First-principles data

With HSEsol, we obtain for trigonal InCs2H3 in P-3m1 a total magnetic moment per formula unit of 0.00 μB.
Calculations on rock-salt tin monosulfide with r2SCAN+rVV10 yield a total magnetic moment per formula unit of 0.00 μB.
Calculations on orthorhombic NiPtCo6 in Pmm2 with MGGAC (remark: another spin order may be lower) yield a total magnetization of 12.03 μB per formula unit.
Calculations on monoclinic CoFe2Pt6Zr3 in C2/m with BEEF-vdW (remark: another spin order may be lower) yield a net magnetic moment of 4.59 μB/formula unit.
With DFT (r2SCAN), we obtain for Ca2InRhO6 in P21/c a magnetic moment of 0.00 μB/formula unit.
Calculations on CuAl2-type iron distannide with DFT (r2SCAN) yield a magnetic moment per formula unit of 0.00 μB.
Calculations on CdSb2Po2Br4 in P3m1 with HSE06+D3 yield a magnetic moment of 0.00 μB/formula unit.
Calculations on 2H-vanadium ditelluride with rev-vdW-DF2 (remark: other calculations of this phase find no net moment) yield a magnetic moment of 0.86 μB/formula unit.